With DFT (r2SCAN), we obtain for hexagonal Al$_{2}$BaO$_{4}$ in P6$_{3}$, No. 173 a highest polar longitudinal frequency of 944 cm-1.
With hybrid DFT (HSE06), we obtain for Bi$_{2}$CaRa$_{2}$ in Cc, No. 9 a calculated widest gap near the Fermi level of 1.003 eV and a calculated gap between filled and empty levels of 1.003 eV.
With optB88-vdW, we obtain for Au$_{6}$InTi in C2/m, No. 12 (remark: doubtful: it includes the strain energy of another functional's geometry) an energy of formation of -0.2 eV per atom.
Calculations on neutral $\mathrm{Vac_{Nb}}$ (next to 8 Nb) in Nb$_{3}$V in Fm$\bar{3}$m, No. 225 (32-atom host supercell) with DFT (PBEsol) yield a density of states within about 0.4 eV of the Fermi level of 1.301 states/eV per atom.
With r2SCAN+U, we obtain for Bi2NiAlO6 in R3, no. 146 (at 300 kelvin) a lattice thermal conductivity of 4.2 W/(m K), an isotopically pure lattice thermal conductivity of 4.2 W/(m K), a lattice thermal conductivity in 100 nm grains of 2.7 W/(m K), a lattice thermal diffusivity of 1.5 mm²/s, an isochoric heat capacity of 2.84 MJ/(m³ K) and a heat capacity weighted anharmonic linewidth percent of frequency of 3.0.
Calculations on Ag$_{2}$F$_{8}$Pa in Fmm2, No. 42 with DFT (r2SCAN) yield a calculated band gap with spin-orbit coupling of 0.00 eV.
Calculations on MnNi$_{4}$ in I4/m, No. 87 with DFT-LDA (remark: doubtful) yield a lowest optical phonon at the zone centre (negative if imaginary) of 213.6 cm⁻¹.
With r2SCAN+U, we obtain for MnVSbO6 in P21/c a net moment of 0.6 μB per atom.
With DFT (PBEsol), we obtain for In$_{2}$Te$_{2}$Zn$_{3}$ in R$\bar{3}$m, No. 166 an energy of formation of 0.0 eV per atom.
With DFT (r2SCAN), we obtain for Sc6InS4 in Cmcm a field gradient Vzz (In) of 8.14 ×10²¹ V/m², a field gradient's asymmetry (In) of 0.09, a quadrupole coupling size (In) of 152 MHz and a highest NQR line (In) of 25.3 MHz.
With r2SCAN+rVV10, we obtain for (H$_{3}$O)Cl·H$_{2}$O in P2$_{1}$/c, No. 14 an energy above hull of 2 meV/atom, a cohesive energy of 3.35 eV/atom and a density of 1.59 g/cm³. When it is measured, the density is 1.46 g/cm³ (solid).
With DFT (r2SCAN), we obtain for HgCrO4 in Cmcm a bulk modulus of 49 GPa.
With hybrid DFT (HSE06), we obtain for a BBaFO$_{3}$Zn(11$\bar{2}$0) slab in P$\bar{6}$, No. 174 (terminated by O over BaZnBF, from the bulk band edges) a surface electron affinity of 2.0 eV.
With r2SCAN+rVV10, we obtain for LaSe$_{5}$SnY in Pbam, No. 55 (treated as non-magnetic) a density of 6.22 g/cm³, a cohesive energy of 4.78 eV/atom and a states at Fermi level of 0.049 per eV per atom.
With DFT (r2SCAN), we obtain for Se$_{8}$SrZr$_{4}$ in R$\bar{3}$m, No. 166 a resistivity at 300 K (a) of 77 μΩ cm and a resistivity at 300 K (c) of 760 μΩ cm.
Calculations on the (211) surface of Ca3PN in Pm-3m with r2SCAN+rVV10 yield a surface energy of 1.2 J/m².
With DFT (r2SCAN), we obtain for HfGeS in P4/nmm a bulk modulus of 133 GPa.
With MS-B86bl, we obtain for Fe$_{4}$Ga$_{2}$Ni in R$\bar{3}$m, No. 166 (+1.5% biaxial strain in (0001), no Poisson relaxation) a calculated band gap of 0.0 eV.
Calculations on BiLaO$_{4}$Zn in P2$_{1}$/m, No. 11 with r2SCAN+rVV10 yield a net moment of 0.0 μB per atom.
With DFT (r2SCAN), we obtain for BaIrZnAl2 in P4/mmm a unscreened plasma energy of free electrons of 2.77 eV, a least unscreened plasma energy over polarisations of 2.66 eV, a lowest plasmon of 12.40 eV, a sunlight absorbed by an opaque piece of 60 %, a daylight through a 10 nm film of 27 % and a width of hyperbolic range of 0.00 eV.
Calculations on Bi$_{2}$ScV$_{2}$Zr in I4mm, No. 107 with DFT (r2SCAN) (remark: without LO-TO splitting) yield a top optical phonon of 266 cm⁻¹.
With hybrid DFT (HSE06), we obtain for a CaO$_{2}$V(01$\bar{1}$5) slab in R$\bar{3}$m, No. 166 (terminated by half a layer of O over half a layer of V, half a layer of O and Ca, from the bulk band edges) a surface electron affinity of 0.8 eV.
Calculations on CaMgZnAl in F-43m with DFT (r2SCAN) yield a unscreened plasma energy of free electrons of 6.00 eV, a lowest plasmon of 12.33 eV, a plasmonic quality −ε1/ε2 at 633 nm of 0.82, a sunlight absorbed by an opaque piece of 31 %, a daylight through a 10 nm film of 25 % and a mean interband ε2 from 800 to 2500 nm of 31.
Calculations on InNiPdTi in F$\bar{4}$3m, No. 216 with DFT (r2SCAN) yield a shear modulus of 35.3 GPa, a Young's modulus of 98.5 GPa, a Poisson ratio of 0.40, a density of 8.91 g/cm³, a hydrostatic bulk modulus of 159 GPa and a universal anisotropy index of 2.8.
Calculations on MoN in P63/mmc with DFT (r2SCAN) yield a plasma energy of 6.8 eV, a root mean square Fermi speed of 0.72 ×10⁶ m/s, a coupling weighted logarithmic mean phonon energy of 26 meV, a coupling weighted root mean square phonon energy of 35 meV, a lambda times mean square phonon energy of 950 meV² and a phonon energy below which half of lambda lies of 22 meV.
Calculations on CB electrons in HfMg$_{2}$N$_{4}$Zr in P2/m, No. 10 with HSE06 with spin–orbit coupling yield a Seebeck coefficient at 300 K (doping 1e+18 per cm³) of -480 μV/K, a Seebeck coefficient at 300 K (doping 1e+19 per cm³) of -287 μV/K, a Seebeck coefficient at 300 K (doping 1e+20 per cm³) of -120 μV/K and a Seebeck coefficient at 300 K (doping 1e+21 per cm³) of -31 μV/K.
Calculations on amorphous Zr$_{31.8}$La$_{7}$O$_{35.5}$N$_{25.7}$ with r2SCAN with HSE06's shift (remark: a learned potential made the glass) yield a calculated Tauc gap of 3.136 eV and a refractive index at 633 nm of 2.503.
With r2SCAN+rVV10, we obtain for Cs4La3AcTe8 in R-3m an energy above hull of 2 meV/atom, a cohesive energy of 4.24 eV/atom, a density of 5.23 g/cm³ and a formation energy with spin-orbit coupling of -1.757 eV/atom.
With r2SCAN+U, we obtain for F$_{4}$FeZn in Cmmm, No. 65 a bulk modulus of 116 GPa.
Calculations on olivine-type Mg$_{2}$Se$_{4}$Sn with r2SCAN with spin–orbit coupling yield a valence spin splitting of 0.00 meV, a valence spin splitting coefficient α of 0.00 eV Å, a conduction spin splitting of 0.00 meV and a conduction spin splitting coefficient α of 0.00 eV Å.
With DFT (r2SCAN), we obtain for AgCa$_{3}$Ga$_{2}$ in P4/mmm, No. 123 a states at the Fermi level per eV per atom of its element (Ca 3d) of 0.38, a states at the Fermi level per eV per atom of its element (Ag 4d) of 0.026, a states at the Fermi level per eV per atom of its element (Ga 4s) of 0.036 and a states at the Fermi level per eV per atom of its element (Ga 4p) of 0.53.
Calculations on BiHfTe in R$\bar{3}$m, No. 166 with r2SCAN+rVV10 yield a states at the Fermi level of 0.44 per eV per atom.